DFT results

We ran GGA-PBEsol on tetragonal LiGaSe₂ (P-4m2) and found that its lowest optical phonon at the zone centre (negative if imaginary) is 72.68 cm⁻¹.
When In4Te2Se (Pnnm) is calculated with r2SCAN+rVV10, the volume is 30.7 Å³ per atom.